First-principles data

Fe2Ni2Ir in I4/mmm by r²SCAN => total magnetic moment per formula unit 8.40 μB
EuNiAs in P63/mmc by PBE+U => total magnetic moment 6.95 μB/formula unit